Computed values

1. CaHf2Zr3N6 (C2/m): r2SCAN meta-GGA color coordinate L* 90, colour parameter a* -13, b* 64, chroma (C*ab) 65
2. Zr2FeZn3 (R-3m, No. 166): r2SCAN meta-GGA color coordinate L* 78, colour parameter a* 2, b* 6, chroma (C*ab) 7